First-principles data

compound & symmetry & method & result \\
\hline
Cs2SiF6 & Fm-3m & DFT-PBE & unit cell volume 751.7 Å³; number of formula units Z 4 \\
rhombohedral InGaKCsCl$_{6}$ & R3, no. 146 & PET-MAD-S 1.6 (machine-learned potential) & unit cell volume (hexagonal axes) 895.7 Å³; number of formula units Z 3 \\
hexagonal MoW$_{5}$N$_{6}$ & P$\bar{6}$2m, no. 189 & DFT-PBEsol & cell volume V 120.4 Å³; number of atoms in the cell 12 \\
rhombohedral SnPd$_{4}$Ag & R3, no. 146 & DFT-r2SCAN & unit cell volume (hexagonal axes) 288.9 Å³; number of atoms in the cell 18 \\
ZrO2 & Pca21 & rigid-ion Morse (force field) & unit-cell volume (12 atoms) 137.0 Å³ \\
trigonal Ti$_{3}$C$_{2}$ & P$\bar{3}$m1, no. 164 & r2SCAN+SOC & unit cell volume (Z = 1) 60.36 Å³ \\
orthorhombic AlPtMo & Cmmm, no. 65 & DFT-r2SCAN & unit cell volume 182.3 Å³; number of atoms in the cell 12; volume per atom 15.19 Å³ \\
triclinic HgK & P$\bar{1}$, no. 2 & DFT-r2SCAN & unit-cell volume 299.3 Å³; number of atoms in the cell 8 \\
Pd2CuAgBr12 & C2/m & rev-vdW-DF2 & volume of the conventional unit cell (Z = 2) 882.3 Å³; volume per atom 27.57 Å³ \\
face-centered cubic Ir & - & DFT-PBEsol & volume of the conventional unit cell 56.32 Å³; number of atoms in the cell 4; volume per atom 14.08 Å³ \\
CsRbF2 & P4/mmm & DFT-PBE & unit cell volume 107.0 Å³; number of formula units Z 1 \\
CaRh2PdB2 & Cmmm & DFT-r2SCAN & unit-cell volume 159.5 Å³; number of atoms in the cell 12 \\